[r2SCAN meta-GGA] TaAg (Cmmm): unit-cell volume = 70.07 Å³, number of atoms in the cell = 4
[MACE-MPA-0 (machine-learned potential)] TlGaOSe (Pmm2): unit cell volume = 92.97 Å³, number of atoms in the cell = 4, volume per atom = 23.24 Å³
[mBEEF] zircon-type yttrium arsenate (I4₁/amd): cell volume V = 319.3 Å³, number of atoms in the cell = 24
[SevenNet-l3i5 (machine-learned potential)] YLuF₆ (P2/m): cell volume V (Z = 1) = 115.8 Å³
[SevenNet-0 (machine-learned potential)] Ta2Mo (Fmmm): conventional cell volume (Z = 4) = 209.3 Å³
[r2SCAN meta-GGA] Co8N (Fm-3m): volume of the unit cell = 368.6 Å³, number of atoms in the cell = 36
[r²SCAN+rVV10] SrCo2N2 (I4/mcm): unit-cell volume = 294.8 Å³, number of atoms in the cell = 20
[WC] LaSnPb2 (P4/mmm): cell volume = 115.0 Å³, number of atoms in the cell = 4, volume per atom = 28.75 Å³
[r2SCAN meta-GGA] Pt₃Ge₂ (Pnma): volume of the conventional unit cell (Z = 8) = 644.4 Å³
[TM] LiCu3ZrSe4 (P-43m): conventional cell volume = 190.1 Å³, number of atoms in the cell = 9
[PBE+D3(BJ)] K2GeBr6 (P4/mnc): volume of the unit cell = 546.3 Å³, number of atoms in the cell = 18, volume per atom = 30.35 Å³
[PET-OMAD-S (machine-learned potential)] MoWS₆ (P4mm) (remark: doubtful: it relaxed to a cell whose proportions differ from the given one's by over 8%): volume of the unit cell = 227.0 Å³, number of formula units Z = 1, volume per atom = 28.37 Å³
[DFT (PBEsol)] Mo₂Si₃C₅ (P3m1): conventional cell volume = 112.6 Å³, number of formula units Z = 1, volume per atom = 11.26 Å³
[rVV10] O (oxygen) (P4₂/mnm): unit cell volume (4 atoms) = 69.89 Å³, volume per atom = 17.47 Å³
[r²SCAN+rVV10] CsLaGeTe4 (P21): unit cell volume (Z = 2) = 543.8 Å³
[rev-vdW-DF2] HCl (Cmc21): volume of the unit cell = 150.1 Å³, number of atoms in the cell = 8, volume per atom = 18.76 Å³
[r²SCAN+rVV10] Ge2Si3Se5 (P21): unit cell volume = 522.8 Å³, number of formula units Z = 2, volume per atom = 26.14 Å³
[DFT (PBE)] WSeO₆ (P4mm): cell volume V (Z = 1) = 112.9 Å³
[DFT (PBEsol)] D019 Ti₃Sn (P6₃/mmc): cell volume V (Z = 2) = 139.1 Å³
[revPBE+D3] wolframite-type magnesium molybdate: cell volume = 131.9 Å³, number of atoms in the cell = 12
[r2SCAN meta-GGA] A15 Nb3Sn (Pm-3n): cell volume = 149.3 Å³, number of formula units Z = 2
[vdW-DF-cx] CaLaCo4As4 (P4/mmm): conventional cell volume = 166.6 Å³, number of formula units Z = 1, volume per atom = 16.66 Å³
[rev-vdW-DF2] WMoSTeSe₂ (Cm): unit cell volume = 514.0 Å³, number of formula units Z = 4
[r²SCAN+rVV10] Cs₂NaYH₆ (Fm3̄m): cell volume V (40 atoms) = 770.4 Å³
[SevenNet-l3i5 (machine-learned potential)] CdZn₃Se₃Te (R3m): volume of the conventional unit cell (hexagonal axes) = 637.6 Å³, number of formula units Z = 3, volume per atom = 26.57 Å³
[r2SCAN meta-GGA] Sn3Ni2 (P-3m1): volume of the conventional unit cell = 94.57 Å³, number of formula units Z = 1, volume per atom = 18.91 Å³
[DFT (PBEsol)] Ge₅Si₈C (R3m): volume of the conventional unit cell (hexagonal axes, Z = 3) = 821.6 Å³
[PET-MAD-S 1.6 (machine-learned potential)] Sr₂Mg₅Ga₃ (Amm2): volume of the conventional unit cell (20 atoms) = 507.8 Å³
[r2SCAN meta-GGA] Lu2Ir5B4 (Fmmm): unit-cell volume (Z = 4) = 593.1 Å³
[MACE-MPA-0 (machine-learned potential)] SrCaHfTiO6 (I-4): volume of the conventional unit cell = 253.9 Å³, number of formula units Z = 2
[r²SCAN+rVV10] La₅Pb₃ (P6₃/mcm): unit cell volume = 559.0 Å³, number of formula units Z = 2
[r2SCAN meta-GGA] NbAlN₂ (P3̄m1): unit cell volume = 38.58 Å³, number of atoms in the cell = 4